According to DFT (r2SCAN), VNiGe (P6₃/mmc) has an energy above the convex hull of 36 meV/atom, a cohesion energy of 4.76 eV atom⁻¹, a density of states at the Fermi energy of 0.77 per eV per atom, a bare Sommerfeld coefficient of 5.49 mJ/(mol K²) and a density ρ of 7.85 g cm⁻³. According to DFT (r2SCAN), RbCo₂As₂ (I4/mmm) has an energy above the convex hull of 0.0 meV/atom, a cohesion energy of 3.55 eV atom⁻¹, a density of states at the Fermi energy of 0.36 per eV per atom, a bare Sommerfeld coefficient of 4.20 mJ/(mol K²) and a density ρ of 5.81 g cm⁻³. According to DFT (r2SCAN), Sr₂Ag₃ZnAl₄ (P-4m2) has an energy above the convex hull of 50 meV/atom, a cohesion energy of 3.06 eV atom⁻¹, a density of states at the Fermi energy of 0.43 per eV per atom, a bare Sommerfeld coefficient of 10.1 mJ/(mol K²) and a density ρ of 5.14 g cm⁻³. According to DFT (r2SCAN), Zn₃InGa₂ (C2/m) has an energy above the convex hull of 101 meV/atom, a cohesion energy of 1.98 eV atom⁻¹, a density of states at the Fermi energy of 0.32 per eV per atom, a bare Sommerfeld coefficient of 4.50 mJ/(mol K²) and a density ρ of 6.86 g cm⁻³. According to DFT (r2SCAN), VNiPt₂ (I4/mmm) has an energy above the convex hull of 0.0 meV/atom, a cohesion energy of 5.67 eV atom⁻¹, a density of states at the Fermi energy of 0.79 per eV per atom, a bare Sommerfeld coefficient of 7.44 mJ/(mol K²), a density ρ of 15.37 g cm⁻³ and a ΔE_f with SOC of -0.489 eV atom⁻¹. At the DFT (r2SCAN) level, Ba2PdPt3In4 (P-4m2) shows an energy above the convex hull of 0.0 meV/atom, a cohesion energy of 4.26 eV atom⁻¹, a density of states at the Fermi energy of 0.56 per eV per atom, a bare Sommerfeld coefficient of 13.3 mJ/(mol K²), a density ρ of 9.64 g cm⁻³ and a ΔE_f with SOC of -0.758 eV atom⁻¹. According to DFT (r2SCAN), YGa2Si (P4/mmm) has an energy above the convex hull of 174 meV/atom, a cohesion energy of 4.02 eV atom⁻¹, a density of states at the Fermi energy of 0.38 per eV per atom, a bare Sommerfeld coefficient of 3.64 mJ/(mol K²) and a density ρ of 5.67 g cm⁻³. According to DFT (r2SCAN), Mg₃Ni₂Cu (Cmmm) has an energy above the convex hull of 67 meV/atom, a cohesion energy of 3.12 eV atom⁻¹, a density of states at the Fermi energy of 0.45 per eV per atom, a bare Sommerfeld coefficient of 6.30 mJ/(mol K²) and a density ρ of 4.95 g cm⁻³.